La2TiPt4Ga3 in P-4m2, no. 115 by r2SCAN meta-GGA => volume per atom 19.7 A^3/atom